First-principles data

Q: What does WC give for MnPd3Ni4 [I4/mmm] (remark: another spin order may be lower)?
A: The total spin moment is 6.78 μB/formula unit.

Task: estimate the r2SCAN meta-GGA result for TaMnB [Pnma].
Answer: total spin moment 0.00 μB/formula unit

Task: estimate the r2SCAN meta-GGA result for Al$_{2}$CNV$_{4}$ [P$\bar{3}$m1].
Answer: total spin moment 0.00 μB/formula unit

Task: estimate the r2SCAN meta-GGA result for IrPb2 [Fd-3m].
Answer: total spin moment 0.00 μB/formula unit

Q: What does r²SCAN+D4 give for Hg$_{3}$I$_{2}$ [Fdd2]?
A: The total spin moment is 0.00 μB/formula unit.

Q: What does PBEsol+SOC give for Mn$_{2}$S$_{3}$ [R$\bar{3}$c]?
A: The total spin moment is 0.00 μB/formula unit.

Task: estimate the PBE+D3 result for YFe3 [R-3m].
Answer: total spin moment 5.10 μB/formula unit

Task: estimate the r²SCAN+U result for Ba$_{2}$F$_{15}$Ni$_{3}$ [P1] (remark: the magnetic order is undecided).
Answer: total spin moment 1.0 μB/formula unit

Q: What does r2SCAN meta-GGA give for Sr2Au3Bi [Fmmm]?
A: The total spin moment is 0.00 μB/formula unit.

Q: What does r2SCAN meta-GGA give for LiMg3Ti2B12 [P6mm]?
A: The total spin moment is 0.00 μB/formula unit.

Task: estimate the r2SCAN meta-GGA result for CN$_{4}$VZr$_{4}$ [I4mm] (remark: another spin order may be lower).
Answer: total spin moment 2.15 μB/formula unit

Task: estimate the r²SCAN+rVV10 result for BaMg$_{2}$ [P6$_{3}$/mmc].
Answer: total spin moment 0.00 μB/formula unit

Q: What does r2SCAN meta-GGA give for As$_{7}$Ho$_{2}$Ni$_{12}$ [P$\bar{6}$] (remark: 4f moments left out)?
A: The total spin moment is 0.00 μB/formula unit.

Task: estimate the r2SCAN meta-GGA result for CNiY [P4$_{2}$/mmc].
Answer: total spin moment 0.00 μB/formula unit

Task: estimate the r2SCAN meta-GGA result for Ti5Nb4Pt6B18 [R-3m].
Answer: total spin moment 0.00 μB/formula unit

Q: What does r2SCAN meta-GGA give for ZrTaS3 [P6322]?
A: The total spin moment is 0.00 μB/formula unit.

Task: estimate the r2SCAN meta-GGA result for Cu$_{16}$NiS$_{32}$Sn$_{8}$Zn$_{7}$ [P1].
Answer: total spin moment 0.00 μB/formula unit

Task: estimate the r²SCAN+rVV10 result for Mn2TiSe6 [C2/m].
Answer: total spin moment 0.00 μB/formula unit

Task: estimate the HSEsol result for AuCuNi$_{2}$ [P4mm] (remark: doubtful: the run may have ended in a false, metastable or unconverged electronic or spin state; another spin order may be lower).
Answer: total spin moment 1.76 μB/formula unit

Task: estimate the r2SCAN meta-GGA result for Ag$_{3}$MnO$_{3}$ [P4$_{2}$/mnm] (remark: another spin order may be lower).
Answer: total spin moment 3.80 μB/formula unit

Q: What does r²SCAN+rVV10 give for CrGeTe$_{3}$ [Fdd2]?
A: The total spin moment is 3.0 μB/formula unit.

Q: What does r2SCAN meta-GGA give for O$_{4}$Pd$_{3}$Tl [Fm$\bar{3}$m]?
A: The total spin moment is 0.00 μB/formula unit.

Task: estimate the LDA (VWN) result for Fe$_{9}$MnPdPt [Pm] (remark: another spin order may be lower).
Answer: total spin moment 24.28 μB/formula unit

Q: What does r2SCAN meta-GGA give for Bi$_{2}$O$_{12}$Si$_{3}$Sm$_{2}$ [I2$_{1}$3] (remark: 4f moments left out)?
A: The total spin moment is 0.00 μB/formula unit.